Calculated properties

Q: What does r2SCAN give for orthorhombic LuGdCaO$_4$ [Pnma]?
A: The unit cell volume (Z = 4) is 377.2 Å³.

Task: estimate the PET-OMAD-S+D3(BJ) (machine-learned potential) result for trigonal Mg$_6$Ca$_3$Sb$_2$PAs$_3$ [P31m].
Answer: unit cell volume (Z = 1) 345.9 Å³ and volume per atom 23.06 Å³

Q: What does rigid-ion Morse (force field) give for Ba3Zr2SnO9 [P4/mmm]?
A: The unit cell volume (15 atoms) is 218.2 Å³.

Task: estimate the SevenNet-0 (machine-learned potential) result for rhombohedral Pd$_3$Ru$_2$Co [R32].
Answer: unit cell volume (hexagonal axes) 256.5 Å³, number of formula units Z 3 and volume per atom 14.25 Å³